Calculated properties

Crystal; Space group; Functional; Result
SrNiZn2Ga; Imm2; r²SCAN; "per-atom electron population of the occupied Ni(3d) states 9.0; Ni 3d-band center vs. EF (occupied states) -1.46 eV; per-atom electron population of the occupied Zn(3d) states 10; Zn 3d-band center vs. EF (occupied states) -7.42 eV; per-atom electron population of the occupied Ga(4s) states 1.6; Ga 4s-band center vs. EF (occupied states) -6.46 eV"
VCo6Al5; Cmmm; r²SCAN; "per-atom electron population of the occupied V(3d) states 3.9; V 3d-band center vs. EF (occupied states) -2.77 eV; per-atom electron population of the occupied Co(3d) states 8.0; Co 3d-band center vs. EF (occupied states) -2.25 eV; per-atom electron population of the occupied Al(3p) states 2.4; Al 3p-band center vs. EF (occupied states) -4.31 eV"
Co8O2(AsO6)(AsO4)2; C2/m; r2SCAN+U; "per-atom electron population of the occupied Co(3d) states 7.2; mean energy of the filled cobalt 3d states measured from the valence band edge -2.95 eV; per-atom electron population of the occupied As(4s) states 0.6; mean energy of the filled arsenic 4s states measured from the valence band edge -10.11 eV; per-atom electron population of the occupied As(4p) states 1.2; mean energy of the filled arsenic 4p states measured from the valence band edge -6.35 eV"
Hf2CoAs2; P63/mmc; r²SCAN; "per-atom electron population of the occupied Hf(5d) states 3.2; Hf 5d-band center vs. EF (occupied states) -3.32 eV; per-atom electron population of the occupied Co(3d) states 7.9; Co 3d-band center vs. EF (occupied states) -2.17 eV; per-atom electron population of the occupied As(4s) states 1.5; As 4s-band center vs. EF (occupied states) -12.49 eV"
Y2Sn3Sb; I41/amd; r²SCAN; "per-atom electron population of the occupied Sb(5s) states 1.6; Sb 5s-band center vs. EF (occupied states) -9.31 eV; per-atom electron population of the occupied Sb(5p) states 3.4; Sb 5p-band center vs. EF (occupied states) -2.80 eV"
NiSnF6; C2/m; r2SCAN+U; "per-atom electron population of the occupied F(2p) states 5.7; mean energy of the filled fluorine 2p states measured from the valence band edge -2.72 eV"
Ba2SrAl2Si2; Immm; r²SCAN; "per-atom electron population of the occupied Ba(5p) states 6.0; Ba 5p-band center vs. EF (occupied states) -14.16 eV; per-atom electron population of the occupied Al(3p) states 2.6; Al 3p-band center vs. EF (occupied states) -2.66 eV; per-atom electron population of the occupied Si(3p) states 3.8; Si 3p-band center vs. EF (occupied states) -1.98 eV"
Ba2Ag4Sn5; Immm; r²SCAN; "per-atom electron population of the occupied Ba(5p) states 6.0; Ba 5p-band center vs. EF (occupied states) -13.93 eV; per-atom electron population of the occupied Ag(4d) states 9.8; Ag 4d-band center vs. EF (occupied states) -5.13 eV; per-atom electron population of the occupied Sn(5s) states 1.6; Sn 5s-band center vs. EF (occupied states) -7.18 eV"
Cs3RbAu2Bi2; Pm; r2SCAN+rVV10; "per-atom electron population of the occupied Bi(6s) states 1.8; mean energy of the filled bismuth 6s states measured from the valence band edge -10.20 eV; per-atom electron population of the occupied Bi(6p) states 4.3; mean energy of the filled bismuth 6p states measured from the valence band edge -1.31 eV"
In5S4; Pa-3; r2SCAN+rVV10; "per-atom electron population of the occupied In(5s) states 1.1; mean energy of the filled indium 5s states measured from the valence band edge -4.94 eV; per-atom electron population of the occupied In(5p) states 1.7; per-atom electron population of the occupied S(3p) states 4.6; mean energy of the filled sulfur 3p states measured from the valence band edge -2.48 eV"
BiThNSe2; P4/nmm; r2SCAN+rVV10; "per-atom electron population of the occupied Bi(6s) states 1.9; mean energy of the filled bismuth 6s states measured from the valence band edge -10.83 eV; per-atom electron population of the occupied Bi(6p) states 2.0; mean energy of the filled bismuth 6p states measured from the valence band edge -3.62 eV; per-atom electron population of the occupied Th(6d) states 1.9; mean energy of the filled thorium 6d states measured from the valence band edge -2.75 eV"
ZrTi2Ni4As4; Pm; r²SCAN; "per-atom electron population of the occupied As(4s) states 1.6; As 4s-band center vs. EF (occupied states) -12.29 eV; per-atom electron population of the occupied As(4p) states 3.9; As 4p-band center vs. EF (occupied states) -4.49 eV"
ScIn5; Cmmm; r²SCAN; "per-atom electron population of the occupied Sc(3d) states 2.0; Sc 3d-band center vs. EF (occupied states) -1.67 eV; per-atom electron population of the occupied In(5s) states 1.2; In 5s-band center vs. EF (occupied states) -5.19 eV; per-atom electron population of the occupied In(5p) states 1.9; In 5p-band center vs. EF (occupied states) -3.47 eV"
Ta3V3C; Fd-3m; r²SCAN; "per-atom electron population of the occupied Ta(5d) states 3.9; Ta 5d-band center vs. EF (occupied states) -2.40 eV; per-atom electron population of the occupied V(3d) states 4.0; V 3d-band center vs. EF (occupied states) -1.51 eV; per-atom electron population of the occupied C(2p) states 3.3; C 2p-band center vs. EF (occupied states) -4.41 eV"
Sn4SF6; Cmc21; r2SCAN+rVV10; "per-atom electron population of the occupied Sn(5s) states 1.7; mean energy of the filled tin 5s states measured from the valence band edge -4.42 eV; per-atom electron population of the occupied Sn(5p) states 1.0; mean energy of the filled tin 5p states measured from the valence band edge -3.55 eV; per-atom electron population of the occupied S(3p) states 4.7; mean energy of the filled sulfur 3p states measured from the valence band edge -1.98 eV"
C5H2F4N2; P21/c; r2SCAN+rVV10; "per-atom electron population of the occupied C(2p) states 2.2; mean energy of the filled carbon 2p states measured from the valence band edge -6.34 eV; per-atom electron population of the occupied H(1s) states 0.5; mean energy of the filled hydrogen 1s states measured from the valence band edge -7.91 eV; per-atom electron population of the occupied N(2p) states 3.9; mean energy of the filled nitrogen 2p states measured from the valence band edge -5.12 eV"
PbBeGeO4; Cm; r²SCAN; "per-atom electron population of the occupied Ge(4p) states 1.0; mean energy of the filled germanium 4p states measured from the valence band edge -4.23 eV; per-atom electron population of the occupied O(2p) states 5.0; mean energy of the filled oxygen 2p states measured from the valence band edge -2.52 eV"
Li2SrNpF8; C2; r2SCAN+U; "per-atom electron population of the occupied Np(6d) states 1.1; mean energy of the filled neptunium 6d states measured from the valence band edge -4.32 eV; per-atom electron population of the occupied Np(5f) states 3.5; mean energy of the filled neptunium 5f states measured from the valence band edge -0.81 eV; per-atom electron population of the occupied F(2p) states 5.6; mean energy of the filled fluorine 2p states measured from the valence band edge -3.25 eV"
Ba4Zn3Ga5; P-6m2; r²SCAN; "per-atom electron population of the occupied Ba(5p) states 6.0; Ba 5p-band center vs. EF (occupied states) -13.75 eV; per-atom electron population of the occupied Zn(3d) states 10; Zn 3d-band center vs. EF (occupied states) -7.18 eV; per-atom electron population of the occupied Ga(4s) states 1.5; Ga 4s-band center vs. EF (occupied states) -5.96 eV"
Sc4MgRuGa2; R-3m; r²SCAN; "per-atom electron population of the occupied Sc(3d) states 1.9; Sc 3d-band center vs. EF (occupied states) -1.81 eV; per-atom electron population of the occupied Ru(4d) states 7.5; Ru 4d-band center vs. EF (occupied states) -2.24 eV; per-atom electron population of the occupied Ga(4s) states 1.3; Ga 4s-band center vs. EF (occupied states) -6.75 eV"
C10H17N7O2; P-1; r2SCAN+rVV10; "per-atom electron population of the occupied C(2p) states 2.7; mean energy of the filled carbon 2p states measured from the valence band edge -6.10 eV; per-atom electron population of the occupied H(1s) states 0.7; mean energy of the filled hydrogen 1s states measured from the valence band edge -5.99 eV; per-atom electron population of the occupied O(2p) states 4.4; mean energy of the filled oxygen 2p states measured from the valence band edge -3.91 eV"
Cu3AsSe2S2; Fmm2; r²SCAN; "per-atom electron population of the occupied Cu(3d) states 9.7; Cu 3d-band center vs. EF (occupied states) -2.42 eV; per-atom electron population of the occupied As(4s) states 1.6; As 4s-band center vs. EF (occupied states) -12.69 eV; per-atom electron population of the occupied As(4p) states 2.8; per-atom electron population of the occupied Se(4p) states 4.6"
LaCeCu2O2Te2; P4mm; r²SCAN; "per-atom electron population of the occupied Ce(4f) states 1.2; mean energy of the filled cerium 4f states measured from the valence band edge -0.60 eV; per-atom electron population of the occupied Cu(3d) states 9.8; mean energy of the filled copper 3d states measured from the valence band edge -2.93 eV; per-atom electron population of the occupied O(2p) states 4.7; mean energy of the filled oxygen 2p states measured from the valence band edge -4.63 eV"
Pd2Ag2AuIn2; C2/m; r²SCAN; "per-atom electron population of the occupied In(5s) states 1.2; In 5s-band center vs. EF (occupied states) -5.99 eV; per-atom electron population of the occupied In(5p) states 2.2; In 5p-band center vs. EF (occupied states) -3.64 eV"
Y2Sc2BiSb; I4mm; r2SCAN+rVV10; "per-atom electron population of the occupied Y(4d) states 2.2; Y 4d-band center vs. EF (occupied states) -2.03 eV; per-atom electron population of the occupied Sc(3d) states 1.9; Sc 3d-band center vs. EF (occupied states) -1.30 eV; per-atom electron population of the occupied Bi(6s) states 1.6; Bi 6s-band center vs. EF (occupied states) -11.67 eV"
Ta2Ni9Ge; P4/mmm; r²SCAN; "per-atom electron population of the occupied Ge(4p) states 3.3; Ge 4p-band center vs. EF (occupied states) -4.87 eV"
NiRhPt6; P4/mmm; r²SCAN; "per-atom electron population of the occupied Ni(3d) states 8.7; Ni 3d-band center vs. EF (occupied states) -2.02 eV; per-atom electron population of the occupied Rh(4d) states 8.2; Rh 4d-band center vs. EF (occupied states) -2.78 eV; per-atom electron population of the occupied Pt(5d) states 8.9; Pt 5d-band center vs. EF (occupied states) -3.63 eV"
Ca3Pd2Sb4; C2/m; r2SCAN+rVV10; "per-atom electron population of the occupied Pd(4d) states 9.5; Pd 4d-band center vs. EF (occupied states) -3.28 eV; per-atom electron population of the occupied Sb(5s) states 1.7; Sb 5s-band center vs. EF (occupied states) -9.70 eV; per-atom electron population of the occupied Sb(5p) states 4.0; Sb 5p-band center vs. EF (occupied states) -3.12 eV"
HgUBr6; P-1; r2SCAN+U; "per-atom electron population of the occupied Hg(5d) states 10; mean energy of the filled mercury 5d states measured from the valence band edge -5.99 eV; per-atom electron population of the occupied U(6d) states 2.2; per-atom electron population of the occupied U(5f) states 2.8; mean energy of the filled uranium 5f states measured from the valence band edge -0.55 eV; per-atom electron population of the occupied Br(4p) states 5.3"
Ca2Ir3Ge; R-3m; r²SCAN; "per-atom electron population of the occupied Ir(5d) states 8.3; Ir 5d-band center vs. EF (occupied states) -2.46 eV; per-atom electron population of the occupied Ge(4s) states 1.5; Ge 4s-band center vs. EF (occupied states) -9.53 eV; per-atom electron population of the occupied Ge(4p) states 3.1; Ge 4p-band center vs. EF (occupied states) -4.06 eV"
Pd2Pt9Au; P4/mmm; r²SCAN; "per-atom electron population of the occupied Pd(4d) states 9.2; Pd 4d-band center vs. EF (occupied states) -2.83 eV; per-atom electron population of the occupied Pt(5d) states 8.9; Pt 5d-band center vs. EF (occupied states) -3.20 eV; per-atom electron population of the occupied Au(5d) states 9.7; Au 5d-band center vs. EF (occupied states) -4.38 eV"
Sc5InGa4; P4/mmm; r²SCAN; "per-atom electron population of the occupied Sc(3d) states 1.9; Sc 3d-band center vs. EF (occupied states) -1.95 eV; per-atom electron population of the occupied In(5s) states 1.2; In 5s-band center vs. EF (occupied states) -6.14 eV; per-atom electron population of the occupied In(5p) states 2.4; In 5p-band center vs. EF (occupied states) -2.80 eV"